r²SCAN+U+rVV10 run on MnInBr3 in Pnma (remark: without LO-TO splitting) finished: highest phonon wavenumber at q = 0 (without LO–TO splitting) = 212 1/cm
HSE06 run on BaAuSbSe3 in P2_1/m finished: calculated minimum direct band gap = 1.06 eV, calculated band gap in the presence of spin-orbit coupling = 0.85 eV, calculated direct band gap with SOC = 0.95 eV
r²SCAN+rVV10 with HSE06 band edges run on AgAuTeSe3 in P2_1/m, Sb substitutional on Se (Sb_Se), site 4f at 0.06 0.01 0.29 finished: (−1/0) defect level above the top of the valence band = 0.02 eV, (−1/0) defect level below the bottom of the conduction band = 0.21 eV
r²SCAN+U run on ZrVO4 in P2/c, (11-1) surface, O termination above 2 O finished: surface energy σ = 1.02 J/m^2
r2SCAN run on CaPdPt2O6 in Cmmm finished: bulk-to-shear modulus ratio = 2.90, longitudinal speed of sound = 5.76 km s⁻¹, shear sound velocity = 2.80 km s⁻¹, vm = 3.14 km s⁻¹, Debye temperature = 411 K, minimum lattice thermal conductivity κ_min = 1.2 W/m·K
r²SCAN+rVV10 run on Hf2GaGe2Te in Cmcm finished: average volume per atom = 19.2 Å³/atom
r²SCAN + spin-orbit coupling run on WNi14Cu in P4/mmm finished: magnetocrystalline anisotropy coefficient = -0.76 MJ/m³, MAE = -0.069 meV per magnetic atom, net spin magnetization = 0.49 T
r2SCAN run on Cs2Gd4Cu4S9 in C2/m, (100) surface finished: surface energy σ = 0.48 J/m^2
r2SCAN run on Sr2MnO3Cl in P4/nmm finished: mean local plus induced spin moment per Mn atom = 3.99 μ_B
PET-MAD-S 1.6 (machine-learned potential) run on Pb2CdZnSe4 in Pm finished: lowest ω_opt(Γ) (< 0 if imaginary) = 10.10 1/cm
r2SCAN run on Hf2N2S in Immm, at 600 K finished: median phonon group velocity (heat-carrying modes, minimum-κ direction) = 2.0 km s⁻¹, median phonon lifetime (heat-carrying modes, minimum-κ direction) = 23 ps
r²SCAN+rVV10 run on Ba3SnP3 in Pnma finished: minimum tin–phosphorus bond distance d_min = 2.59 Å, minimum barium–phosphorus bond distance d_min = 3.13 Å
r²SCAN+U run on MoPO4 in P-1 finished: maximum local moment m_max = 1.68 μ_B, magnetization = 0.00 T, ferromagnetic stabilization energy relative to the lowest competing magnetic order = -86.7 meV per magnetic atom
r²SCAN+U run on Li3Cr3GeO8 in R-3m finished: principal component of the electric field gradient at the lithium site = -0.046 ×10²¹ V/m², Li-site field-gradient asymmetry parameter = 0.70, magnitude of CQ(Li) = 0.045 MHz, maximum lithium nuclear quadrupole resonance (NQR) frequency = 0.024 MHz, principal component of the electric field gradient at the chromium site = 1.46 ×10²¹ V/m², Cr-site field-gradient asymmetry parameter = 0.49
r²SCAN with HSE06 band edges run on NaTa3O8 in Ibam, C on O's site, site 16k at 0.19 0.36 0.3 (remark: further charges may be stable) finished: photoluminescence linewidth at 300 K for recombination of a valence-band hole with the defect in charge state +2 = 0.73 eV
AMSET without the carriers' screening of phonons (r²SCAN's bands fitted to HSE06's, with spin-orbit coupling) run on BiSe2 in C2/m finished: hole mobility at 900 K (AMSET) = 17 cm² V⁻¹ s⁻¹, peak thermoelectric power factor (PF) for holes calculated with AMSET at 900 K = 15.9 μW/(cm K²), AMSET-predicted Seebeck coefficient α at nh = 10¹⁹ cm⁻³ and T = 900 K = 413 μV K⁻¹, dimensionless figure of merit at 900 K, optimized over hole concentration, for an assumed phonon thermal conductivity = 0.87, AMSET hole mobility along the second-best axis at 900 K = 25 cm² V⁻¹ s⁻¹, intrinsic hole–polar-phonon scattering rate at 900 K = 216.0 per ps
r2SCAN run on Ca2LaNbO6 in R3 finished: C11 = 222 GPa, C12 = 111 GPa, C13 = 79.1 GPa, C33 = 152 GPa, C44 = 47.5 GPa, C14 = 6.0 GPa
r2SCAN run on Ca2Ni4Ge3As in P4mm finished: bulk modulus = 98 GPa
SCAN run on PbSe in I4/mmm finished: median photon energy of the optical transitions = 2.914 eV
r2SCAN run on SrFeTa2N4 in Cmcm finished: worst-axis ρ0λ = 164 ×10⁻¹⁶ Ω m²
r²SCAN+U shifted to the HSE06 gap run on CaLaMo2O8 in I-4 finished: calculated onset–gap separation (E_onset − E_gap) = 0.05 eV, direct absorption edge (α = 10 μm⁻¹) = 4.39 eV, α at 589 nm (direct transitions only) = 0.26 per μm, η_max of an ideal 0.5 μm thick solar cell (direct transitions only) = 18.7 %
r2SCAN run on Mg2Pt5ZnSi2 in P4/mbm finished: principal component of the electric field gradient at the magnesium site = 0.92 ×10²¹ V/m², Mg-site field-gradient asymmetry parameter = 0.99, magnitude of CQ(Mg) = 4.44 MHz, maximum magnesium nuclear quadrupole resonance (NQR) frequency = 1.18 MHz, principal component of the electric field gradient at the zinc site = -2.18 ×10²¹ V/m², Zn-site field-gradient asymmetry parameter = 0.00
r2SCAN run on Ba3Hg8Sn3 in Immm finished: formation energy from the elements = -0.44 eV/atom
r²SCAN+rVV10 run on InTe in Fm-3m, (111) surface, Te termination above In finished: vacuum work function = 5.08 eV
r²SCAN+rVV10 run on AlSe in C2/m finished: formation energy relative to the convex hull = 33 meV per atom, cohesive energy Ec = 4.02 eV/atom, density = 3.49 g cm⁻³
r2SCAN run on Y3Ni4B4C3 in I4/mmm, neutral Y monovacancy (V_Y), site 2a at 0 0 0, Y-rich finished: unrelaxed E_form = 4.80 eV, total magnetic moment change ΔM = 0.0 μ_B
r2SCAN run on ZnGaAlO4 in Imma finished: aluminum 3p occupation number per atom = 0.6, centre of gravity of the occupied Al 3p states with respect to the top of the valence band = -3.50 eV, oxygen 2p occupation number per atom = 5.1, centre of gravity of the occupied O 2p states with respect to the top of the valence band = -2.56 eV
r2SCAN run on Zr2GaN in R-3m finished: shear modulus of elasticity = 82.8 GPa, Young's modulus = 210 GPa, transverse contraction ratio = 0.27, density = 6.88 g cm⁻³, bulk modulus under hydrostatic loading = 152 GPa, AU = 0.95
r2SCAN run on Ga3O3(AsO4) in R3m, (02-21) surface (remark: may be polar) finished: surface energy σ = 1.33 J/m^2
r²SCAN + spin-orbit coupling run on TiV5Cr6 in Immm finished: net spin magnetization = 0.40 T
r2SCAN run on Mg2GaPN4 in Pmn2_1 finished: frequency of the strongest Raman-active phonon = 601 1/cm, Raman peak area percent (strongest line) = 23, Raman efficiency of the strongest peak = 61 ×10⁻⁹ per cm per sr, Raman scattering efficiency dS/dΩ summed over all modes = 260 ×10⁻⁹ per cm per sr, average electronic dielectric constant = 4.36
r2SCAN run on TiSiC2 in P3m1 finished: formation energy from the elements = -0.44 eV/atom